Calculated properties

C3Si (P-4m2)
functional: GFN1-xTB (tight binding)
conventional cell volume: 32.83 Å³
number of atoms in the cell: 4